Calculations on KAcPo₂ in #166 with r²SCAN+rVV10 yield an energy above hull (E_hull) of 0.0 meV atom⁻¹, an atomization energy per atom of 3.91 eV per atom, a calculated density of 6.58 g/cm^3 and a formation energy per atom including spin-orbit coupling of -1.405 eV per atom.

With r²SCAN+rVV10, we obtain for Cs₄AcO₄ in #12 an energy above hull (E_hull) of 67 meV atom⁻¹, an atomization energy per atom of 3.89 eV per atom, a calculated density of 5.90 g/cm^3 and a formation energy per atom including spin-orbit coupling of -1.861 eV per atom.

With DFT (r2SCAN), we obtain for AgHfGeO5 in C2/c an energy above hull (E_hull) of 91 meV atom⁻¹, an atomization energy per atom of 5.48 eV per atom, a calculated density of 6.99 g/cm^3 and a formation energy per atom including spin-orbit coupling of -2.068 eV per atom.

Calculations on C20H16F8I4O4 in P-1 with r²SCAN+rVV10 yield an energy above hull (E_hull) of 384 meV atom⁻¹, an atomization energy per atom of 4.55 eV per atom, a calculated density of 2.57 g/cm^3 and a formation energy per atom including spin-orbit coupling of -0.401 eV per atom.

With r²SCAN+U+rVV10, we obtain for KUVCl₆ in #163 an energy above hull (E_hull) of 70 meV atom⁻¹, a calculated density of 3.40 g/cm^3 and a formation energy per atom including spin-orbit coupling of -1.979 eV per atom.

With r²SCAN+rVV10, we obtain for Tl3AsSe4 in Pnma an energy above hull (E_hull) of 0.0 meV atom⁻¹, an atomization energy per atom of 2.95 eV per atom, a calculated density of 7.02 g/cm^3 and a formation energy per atom including spin-orbit coupling of -0.282 eV per atom.

Calculations on C₂₄H₃₂Cl₄N₈O₂Pt in #2 with r²SCAN+rVV10 yield an energy above hull (E_hull) of 295 meV atom⁻¹, an atomization energy per atom of 4.56 eV per atom, a calculated density of 1.78 g/cm^3 and a formation energy per atom including spin-orbit coupling of -0.118 eV per atom.

With DFT (r2SCAN), we obtain for SrMgCd2F8 in P2/m an energy above hull (E_hull) of 77 meV atom⁻¹, an atomization energy per atom of 4.25 eV per atom and a calculated density of 4.58 g/cm^3.

With r²SCAN+U, we obtain for Li₂V(CO₃)₂ in #14 an energy above hull (E_hull) of 65 meV atom⁻¹ and a calculated density of 2.73 g/cm^3.

With r²SCAN+rVV10, we obtain for Y[B(OH)₄](SO₄)·2H₂O in #2 an energy above hull (E_hull) of 0.0 meV atom⁻¹, an atomization energy per atom of 4.65 eV per atom and a calculated density of 2.59 g/cm^3.

With DFT (r2SCAN), we obtain for Na₃Dy₃PaS₈ in #166 (remark: 4f levels left out) an energy above hull (E_hull) of 20 meV atom⁻¹, a calculated density of 4.73 g/cm^3, a net moment of the non-4f electrons of 1 μB per formula unit and a formation energy per atom including spin-orbit coupling of -2.069 eV per atom.

Calculations on Cu₃Ti₂Nb₂O₁₂ in #12 with DFT (r2SCAN) yield an energy above hull (E_hull) of 31 meV atom⁻¹, an atomization energy per atom of 5.91 eV per atom and a calculated density of 5.36 g/cm^3.

Calculations on C₁₆H₁₀CdN₆S₂ in #2 with r²SCAN+rVV10 yield an energy above hull (E_hull) of 286 meV atom⁻¹, an atomization energy per atom of 5.14 eV per atom and a calculated density of 2.00 g/cm^3.

Calculations on Ra₂CmO₄ in #55 with DFT (r2SCAN) yield an energy above hull (E_hull) of 66 meV atom⁻¹, an atomization energy per atom of 5.39 eV per atom, a calculated density of 9.27 g/cm^3, a total magnetic moment of 0.00 μB per formula unit and a formation energy per atom including spin-orbit coupling of -2.841 eV per atom.

With r²SCAN+rVV10, we obtain for ZnH₂SBr₂ in #36 an energy above hull (E_hull) of 80 meV atom⁻¹, an atomization energy per atom of 2.58 eV per atom and a calculated density of 3.20 g/cm^3.

With DFT (r2SCAN), we obtain for CeCdPN in #166 an energy above hull (E_hull) of 84 meV atom⁻¹, an atomization energy per atom of 4.36 eV per atom and a calculated density of 6.46 g/cm^3.

Calculations on LaPS₄ in #142 with r²SCAN+rVV10 yield an energy above hull (E_hull) of 0.0 meV atom⁻¹, an atomization energy per atom of 4.68 eV per atom and a calculated density of 3.35 g/cm^3.

With r²SCAN+rVV10, we obtain for Mg2TeSe in Cm an energy above hull (E_hull) of 26 meV atom⁻¹, an atomization energy per atom of 3.43 eV per atom, a calculated density of 3.59 g/cm^3 and a formation energy per atom including spin-orbit coupling of -1.220 eV per atom.

Calculations on π-stannous sulfide in #198 with r²SCAN+rVV10 yield an energy above hull (E_hull) of 7 meV atom⁻¹, an atomization energy per atom of 3.79 eV per atom, a calculated density of 4.99 g/cm^3 and a formation energy per atom including spin-orbit coupling of -0.505 eV per atom. In the lab, SnS (Pnma) shows a cohesive energy of 682 kJ/mol, or 3.53 eV per atom (heats of formation) and a formation enthalpy of -100 kJ/mol (298 K). In the lab, SnS (herzenbergite, GeS type, Pnma) shows a density of 5.197 g/cm³ (298 K, X-ray diffraction).

With DFT (r2SCAN), we obtain for RbBiMo₂O₈ (rubidium bismuth double molybdate) in #14 an energy above hull (E_hull) of 0.0 meV atom⁻¹, an atomization energy per atom of 5.14 eV per atom, a calculated density of 5.48 g/cm^3 and a formation energy per atom including spin-orbit coupling of -2.010 eV per atom.

With DFT (r2SCAN), we obtain for HgPu(PO₄)₂ in #12 an energy above hull (E_hull) of 0.0 meV atom⁻¹, an atomization energy per atom of 5.15 eV per atom, a calculated density of 5.61 g/cm^3 and a formation energy per atom including spin-orbit coupling of -2.389 eV per atom.

Calculations on Nb2O(PO4)2 in Cmce with DFT (r2SCAN) yield an energy above hull (E_hull) of 73 meV atom⁻¹, an atomization energy per atom of 6.05 eV per atom and a calculated density of 3.96 g/cm^3.

With DFT (r2SCAN), we obtain for RbKCdPb in #40 an energy above hull (E_hull) of 3 meV atom⁻¹, an atomization energy per atom of 1.64 eV per atom, a calculated density of 4.50 g/cm^3 and a formation energy per atom including spin-orbit coupling of -0.281 eV per atom.

Calculations on Rb₂ZnO₂ in #14 with DFT (r2SCAN) yield an energy above hull (E_hull) of 0.0 meV atom⁻¹, an atomization energy per atom of 3.16 eV per atom and a calculated density of 4.24 g/cm^3.

Calculations on KNa2TiF6 in P1 with r²SCAN+U yield an energy above hull (E_hull) of 45 meV atom⁻¹ and a calculated density of 2.77 g/cm^3.

Calculations on Sr2AgN in R3m with r²SCAN+rVV10 yield an energy above hull (E_hull) of 64 meV atom⁻¹, an atomization energy per atom of 3.46 eV per atom and a calculated density of 5.07 g/cm^3.

With r²SCAN+rVV10, we obtain for CuGaI3Br in P1 an energy above hull (E_hull) of 4 meV atom⁻¹, an atomization energy per atom of 2.69 eV per atom, a calculated density of 4.88 g/cm^3 and a formation energy per atom including spin-orbit coupling of -0.512 eV per atom.

With r²SCAN+U, we obtain for CuMn₂(PO₄)₃ in #2 an energy above hull (E_hull) of 50 meV atom⁻¹ and a calculated density of 3.66 g/cm^3.

Calculations on FeAsO₄ (iron(III) arsenate) in #31 with r²SCAN+U yield an energy above hull (E_hull) of 51 meV atom⁻¹ and a calculated density of 4.85 g/cm^3. When FeAsO4 (monoclinic, P21/c) is measured, the density is 4.32 g/cm³ (single crystal, specific gravity).

With r²SCAN+rVV10, we obtain for Cs₄ScPu₃S₈ in #166 an energy above hull (E_hull) of 9 meV atom⁻¹, an atomization energy per atom of 4.65 eV per atom, a calculated density of 5.61 g/cm^3 and a formation energy per atom including spin-orbit coupling of -1.950 eV per atom.

Calculations on Cs₂TlScBr₆ in #148 with r²SCAN+rVV10 yield an energy above hull (E_hull) of 25 meV atom⁻¹, an atomization energy per atom of 3.53 eV per atom, a calculated density of 4.44 g/cm^3 and a formation energy per atom including spin-orbit coupling of -1.809 eV per atom.

With r²SCAN+U, we obtain for Fe7Si2O12 in C2/c an energy above hull (E_hull) of 21 meV atom⁻¹ and a calculated density of 4.92 g/cm^3.